Computed values

r²SCAN+U run on Sr3LaCr2O8 in Amm2 finished: E_above_hull = 0.0 meV atom⁻¹, density = 5.75 g/cm^3